Calculated properties

orthorhombic Ba4Ag3Sn (#25); r2SCAN meta-GGA; electron occupation of the 5p subshell per barium atom 6.0; Ba 5p-band center vs. EF (occupied states) -14.38 eV; electron occupation of the 4d subshell per silver atom 9.9; Ag 4d-band center vs. EF (occupied states) -4.88 eV; electron occupation of the 5s subshell per tin atom 1.7; Sn 5s-band center vs. EF (occupied states) -6.80 eV
tetragonal ZnGaAlTe4 (#82); r2SCAN meta-GGA; average volume per atom 30.9 Å³ per atom
tetragonal MnNiRhSn (#119); r2SCAN meta-GGA; normalized volume derivative of the magnetic moment, (V/M)(dM/dV) 0.52; bulk modulus 162 GPa
cubic Ba12Au6Sn (#204); r2SCAN meta-GGA; electric field gradient Vzz at Ba 5.10 ×10²¹ V/m²; Ba quadrupolar coupling constant CQ (absolute value) 29.1 MHz; highest NQR transition frequency for Ba 16.1 MHz
monoclinic BaZn3Al3 (#11); r2SCAN meta-GGA; position of the reflectivity dip 680 nm; reflectivity at the dip wavelength 65 %
orthorhombic BaNiSi (#62); r2SCAN meta-GGA; ratio of absorption cross-section to particle volume for a small sphere suspended in water at wavelengths of 400 to 700 nm 24 μm²/μm³; ratio of absorption cross-section to particle volume for a small sphere suspended in water at wavelengths of 700 to 1350 nm 7.9 μm²/μm³
Sb4AsSe7 (P-3m1); r2SCAN, for the best-conducting or the mean polarisation (remark: above a zero of ε1 at 0.41 eV that is too damped to count); Epl of the lowest plasmon mode (best-conducting or average polarization) 18.22 eV
hexagonal gallium sesquisulfide (#169), for T = 300 K; r2SCAN meta-GGA; κL 6.4 W/mK; monoisotopic lattice thermal conductivity 6.5 W/mK; polycrystalline lattice thermal conductivity (100 nm grain size) 3.0 W/mK; lattice thermal diffusivity (D_lat) 3.8 mm²/s; isochoric heat capacity per unit volume 1.67 MJ/(m³ K); Cv-weighted anharmonic phonon linewidth as % of frequency 1.0
MgMnVS4 (Imm2), at 300 K; r2SCAN meta-GGA (remark: metallic, and in good metals electrons carry most of the heat; the lattice part leaves out scattering by electrons, so may be too high); lattice thermal conductivity along the a axis within a single 100 nm grain 3.3 W/mK; κL along b in a single 100 nm grain 3.0 W/mK; intragranular κ_lat along the c axis (grain size 100 nm) 3.1 W/mK
triclinic MgMnF5 (#2); r2SCAN+U; energy above the ground-state hull 34 meV/atom; density ρ 3.33 g cm⁻³
NbCoNiAl (F-43m); PBEsol+SOC; density of states within about 0.4 eV of the Fermi energy 0.947 states/eV per atom; largest single-atom μ_orb (magnitude) 0.018 μ_B
monoclinic AgSn2As3 (#9), holes; r2SCAN + SOC (remark: The undoped crystal's own electrons and holes change the coefficient by 10 μV/K or more up to 10¹⁹ per cm³ at 300 K, up to 10²⁰ at 600 K and up to 10²⁰ at 900 K, and the second set's often at heavier doping and lower temperature too. Those values, of which some even have their sign reversed, hang on the overlap, and on giving electrons and holes the same relaxation time. r2SCAN can close a real gap. HSE06 gives these bands a gap of 0.04 eV); maximum PF/τ at room temperature 5.3 ×10¹⁰ W/(m K² s); maximum PF/τ at 600 K 15 ×10¹⁰ W/(m K² s); maximum PF/τ at 900 K 24 ×10¹⁰ W/(m K² s)
rhombohedral Sr6ScAl(BO3)6 (#148), electrons in the conduction band; r2SCAN + SOC (remark: The electrons are so heavy that they may hop rather than move in bands, which the calculation assumes); maximum PF/τ at room temperature 1.8 ×10¹⁰ W/(m K² s); maximum PF/τ at 600 K 1.1 ×10¹⁰ W/(m K² s); maximum PF/τ at 900 K 0.86 ×10¹⁰ W/(m K² s)
CuGeSiP3 (Cm), holes; HSE06 + SOC; S (900 K, doping 1e+18 cm⁻³) -38 μV K⁻¹; S (900 K, doping 1e+19 cm⁻³) 91 μV K⁻¹; S (900 K, doping 1e+20 cm⁻³) 212 μV K⁻¹; S (900 K, doping 1e+21 cm⁻³) 54 μV K⁻¹
tetragonal Ca5Cu2Zn (#140); r2SCAN meta-GGA; unscreened Drude plasma energy 3.23 eV; lowest of the three principal unscreened plasma energies 2.96 eV; ħω of the lowest plasmon 10.21 eV; localised surface plasmon Q factor (−ε1/ε2) for 633 nm light 1.3; solar absorptance αs (opaque) 28 %; luminous transmittance of a 10 nm thick film 47 %
monoclinic Pd4Cu3In2 (#12); r2SCAN meta-GGA; absorptive part of the interband relative permittivity at 0.5 eV 43; absorptive part of the interband relative permittivity at 0.75 eV 22; absorptive part of the interband relative permittivity at 1 eV 13; absorptive part of the interband relative permittivity at 1.25 eV 17; absorptive part of the interband relative permittivity at 1.5 eV 17; absorptive part of the interband relative permittivity at 2 eV 12
tetragonal NbPt6Sn (#123); MACE-MPA-0 (machine-learned potential); wavenumber of the lowest-lying optical phonon at the Brillouin zone centre (negative if imaginary) 58.76 cm-1
trigonal MgMnFeS3 (#156); r2SCAN+rVV10; formation energy -1.04 eV per atom
sodalite-type Mg4P6N12S, point defect Li(Mg); r2SCAN with HSE06 band edges (remark: further charges may be stable); number of unpaired spins in charge state 0 1; number of unpaired spins in charge state -1 0.00
cubic Ra2SrTeO6 (#225); r2SCAN meta-GGA; energy above the ground-state hull 0.0 meV/atom; cohesive energy Ec 4.92 eV per atom; density ρ 7.71 g cm⁻³; SOC-corrected formation energy -2.503 eV per atom
Sr4As2O(001) [I4/mmm] with a TaO2(100) [P42/mnm] overlayer; r2SCAN+rVV10 (remark: this method failed a lab check: work of separation); ideal work of separation (W_sep) 1.21 J/m^2
tetragonal VCoPd6 (#123); r2SCAN + SOC; Co orbital moment for magnetization along the c axis 0.071 μ_B; orbital magnetic moment of cobalt with spins along the a axis 0.087 μ_B
tetragonal CuCd2InS4 (#121); r2SCAN meta-GGA; Fröhlich α (electrons) 0.292; conduction-band polaron binding energy 10 meV; electron-polaron mass m_pol 0.12 mₑ; hole Fröhlich coupling constant 0.850; hole-polaron binding energy Eb 30 meV; ⟨ħω_LO⟩ 35 meV
tetragonal La2Pd3ZnGa4 (#115); r2SCAN meta-GGA; ωp 4.31 eV; rms band velocity at the Fermi level 4.48 ×10⁵ m/s; interconnect figure of merit ρλ 12.9 ×10⁻¹⁶ Ω m²; lowest Drude plasma frequency 3.15 eV; largest principal value of ωp 4.79 eV; product of resistivity and electron mean free path along the most favourable axis 10.4 ×10⁻¹⁶ Ω m²